{"compound": "tetragonal SrNi2Ge2", "space_group": "I4/mmm", "method": "PBEsol", "volume of the unit cell (Z = 2) [Å³]": 173.0, "volume per atom [Å³]": 17.30}
{"compound": "orthorhombic Cu6AlO8", "space_group": "Immm", "method": "r2SCAN", "volume of the conventional unit cell [Å³]": 360.0, "number of formula units Z": 2}
{"compound": "trigonal Sr6Ru5O18", "space_group": "P3", "method": "r2SCAN", "unit-cell volume (29 atoms) [Å³]": 374.1}
{"compound": "rhombohedral Bi17Te2", "space_group": "R-3m", "method": "r2SCAN+rVV10", "conventional cell volume (hexagonal axes, Z = 3) [Å³]": 2006, "volume per atom [Å³]": 35.19}
{"compound": "ScAsGa4Al2N8", "space_group": "I-4m2", "method": "PBE", "unit cell volume [Å³]": 394.9, "number of atoms in the cell": 32, "volume per atom [Å³]": 12.34}
{"compound": "tetragonal HoCuP2", "space_group": "P4/nmm", "method": "r2SCAN", "cell volume V (Z = 2) [Å³]": 132.4}
{"compound": "Co2Ni3Si10", "space_group": "I4/mmm", "method": "PBEsol", "unit-cell volume (Z = 2) [Å³]": 381.4}
{"compound": "orthorhombic Mn8Sn5", "space_group": "Pnma", "method": "r2SCAN", "unit-cell volume (Z = 4) [Å³]": 959.4}
{"compound": "Si4Sn3Ge", "space_group": "Pm", "method": "PBEsol", "unit cell volume [Å³]": 210.1, "number of atoms in the cell": 8, "volume per atom [Å³]": 26.26}
{"compound": "monoclinic Mg2GeSiN4", "space_group": "Pc", "method": "PET-OMAD-S (machine-learned potential)", "volume of the unit cell (16 atoms) [Å³]": 179.5}
{"compound": "triclinic Ag2InAlS2Se2", "space_group": "P1", "method": "r2SCAN", "conventional cell volume [Å³]": 196.0, "number of formula units Z": 1, "volume per atom [Å³]": 24.50}
{"compound": "hexagonal Sr2Pd5Cd5", "space_group": "P-6m2", "method": "PET-OMat-S (machine-learned potential)", "conventional cell volume [Å³]": 266.3, "number of atoms in the cell": 12, "volume per atom [Å³]": 22.19}
{"compound": "monoclinic AlInV2O8", "space_group": "C2/m", "method": "PET-OMAD-S (machine-learned potential)", "unit cell volume [Å³]": 291.6, "number of atoms in the cell": 24, "volume per atom [Å³]": 12.15}
{"compound": "hexagonal Zr4AuC2As", "space_group": "P-6m2", "method": "PET-OMat-S (machine-learned potential)", "cell volume V [Å³]": 134.6, "number of formula units Z": 1}
{"compound": "monoclinic SrNdCuGaO5", "space_group": "Cm", "method": "r2SCAN", "unit cell volume [Å³]": 478.4, "number of atoms in the cell": 36}
{"compound": "orthorhombic Ag3Pt5", "space_group": "Amm2", "method": "r2SCAN-L", "volume of the unit cell (16 atoms) [Å³]": 262.0}
{"compound": "tetragonal HfPd9Ga2", "space_group": "P4/mmm", "method": "HSE06", "cell volume (12 atoms) [Å³]": 181.3}
{"compound": "SrCa2Fe6As6", "space_group": "C2/m", "method": "r2SCAN", "volume of the conventional unit cell [Å³]": 572.1, "number of formula units Z": 2, "volume per atom [Å³]": 19.07}
{"compound": "SrMgBiSb", "space_group": "Pnma", "method": "r2SCAN", "volume of the conventional unit cell (16 atoms) [Å³]": 503.7}
{"compound": "tetragonal LiSbS2", "space_group": "I41/amd", "method": "PBEsol", "unit cell volume (Z = 4) [Å³]": 314.0}
{"compound": "orthorhombic Cs7PdAsP", "space_group": "Amm2", "method": "r2SCAN", "conventional cell volume [Å³]": 3051, "number of atoms in the cell": 40, "volume per atom [Å³]": 76.28}
{"compound": "InGaBr6", "space_group": "C2", "method": "HSE06+D3(BJ)", "volume of the unit cell [Å³]": 455.8, "number of formula units Z": 2, "volume per atom [Å³]": 28.49}
{"compound": "CsLa2H2S2", "space_group": "R-3m", "method": "r2SCAN", "volume of the unit cell (hexagonal axes, Z = 3) [Å³]": 526.9}
{"compound": "monoclinic RbAgHgSe2", "space_group": "C2/m", "method": "PBEsol", "volume of the conventional unit cell (Z = 4) [Å³]": 582.1}